DFT results

[PBEsol, quasi-harmonic to first order, at constant pressure] NaInBi2 (P4/mmm): isobaric heat capacity Cp at room temperature (PBEsol) = 104.8 J/(mol K)
[PBEsol, quasi-harmonic to first order, at constant pressure, with the electrons' part, if any] Ni3Si7P10 (Pmm2): isobaric heat capacity Cp at room temperature (PBEsol) = 414 J/(mol K)
[PBEsol, quasi-harmonic to first order, at constant pressure, with the electrons' part, if any] TiRh9 (P4/m, no. 83): isobaric heat capacity Cp at room temperature (PBEsol) = 247 J/(mol K)
[PBEsol, quasi-harmonic to first order, at constant pressure, with the electrons' part, if any] TiP2S6 (Fdd2, no. 43): isobaric heat capacity Cp at room temperature (PBEsol) = 189.9 J/(mol K)
[PBEsol, quasi-harmonic to first order, at constant pressure, with the electrons' part, if any] Pd2Ga3 (P-3m1): isobaric heat capacity Cp at room temperature (PBEsol) = 123.5 J/(mol K)
[PBEsol, quasi-harmonic to first order, at constant pressure, with the electrons' part, if any] VMo2C2 (Cmc2_1, no. 36): isobaric heat capacity Cp at room temperature (PBEsol) = 94.0 J/(mol K)
[PBEsol, quasi-harmonic to first order, at constant pressure, with the electrons' part, if any] Pd2SbTe (P-6m2): isobaric heat capacity Cp at room temperature (PBEsol) = 100.8 J/(mol K)
[PBEsol, quasi-harmonic to first order, at constant pressure, with the electrons' part, if any] Mg13TlPb5 (P3m1, no. 156): isobaric heat capacity Cp at room temperature (PBEsol) = 471 J/(mol K)
[PBEsol, quasi-harmonic to first order, at constant pressure, with the electrons' part, if any] Ba3BiN (P63/mmc): isobaric heat capacity Cp at room temperature (PBEsol) = 122.0 J/(mol K)
[PBEsol, quasi-harmonic to first order, at constant pressure, with the electrons' part, if any] USbS (P4/nmm, no. 129): isobaric heat capacity Cp at room temperature (PBEsol) = 76.2 J/(mol K)
[PBEsol, quasi-harmonic to first order, at constant pressure, with the electrons' part, if any] PrRhAs (I4_1md, no. 109): isobaric heat capacity Cp at room temperature (PBEsol) = 74.1 J/(mol K)
[PBEsol, quasi-harmonic to first order, at constant pressure, with the electrons' part, if any] Th2Mo2C3 (C2/m, no. 12): isobaric heat capacity Cp at room temperature (PBEsol) = 144.2 J/(mol K)
[PBEsol, quasi-harmonic to first order, at constant pressure] Ho3AlC (Pm-3m): isobaric heat capacity Cp at room temperature (PBEsol) = 116.0 J/(mol K)
[PBEsol, quasi-harmonic to first order, at constant pressure] L12 ScAl3 (Pm-3m, no. 221): isobaric heat capacity Cp at room temperature (PBEsol) = 91.6 J/(mol K)
[PBEsol, quasi-harmonic to first order, at constant pressure] Ba2ZnWO6 (Fm-3m): isobaric heat capacity Cp at room temperature (PBEsol) = 209 J/(mol K)
[PBEsol, quasi-harmonic to first order, at constant pressure, with the electrons' part, if any] Pr3Mg2Au3Pb (Amm2, no. 38): isobaric heat capacity Cp at room temperature (PBEsol) = 227.7 J/(mol K)
[PBEsol, quasi-harmonic to first order, at constant pressure, with the electrons' part, if any] Sm2ThAlC (P4/mmm, no. 123): isobaric heat capacity Cp at room temperature (PBEsol) = 118.5 J/(mol K)
[PBEsol, quasi-harmonic to first order, at constant pressure] LaBC5 (Amm2, no. 38): isobaric heat capacity Cp at room temperature (PBEsol) = 88.2 J/(mol K)
[PBEsol, quasi-harmonic to first order, at constant pressure, with the electrons' part, if any] Ir5Zn2GeB2 (P4/mbm, no. 127): isobaric heat capacity Cp at room temperature (PBEsol) = 227 J/(mol K)
[PBEsol, quasi-harmonic to first order, at constant pressure] Th2Ni2I (P6_3/mmc, no. 194): isobaric heat capacity Cp at room temperature (PBEsol) = 125.5 J/(mol K)
[PBEsol, quasi-harmonic to first order, at constant pressure, with the electrons' part, if any] GaSi2As (P3m1): isobaric heat capacity Cp at room temperature (PBEsol) = 87.2 J/(mol K)
[PBEsol, quasi-harmonic to first order, at constant pressure, with the electrons' part, if any] LaTcSi3 (I4mm, no. 107): isobaric heat capacity Cp at room temperature (PBEsol) = 115.5 J/(mol K)
[PBEsol, quasi-harmonic to first order, at constant pressure, with the electrons' part, if any] RuP3 (Im-3, no. 204): isobaric heat capacity Cp at room temperature (PBEsol) = 88.4 J/(mol K)
[PBEsol, quasi-harmonic to first order, at constant pressure, with the electrons' part, if any] Ba2HgBi (Fm-3m, no. 225): isobaric heat capacity Cp at room temperature (PBEsol) = 104.4 J/(mol K)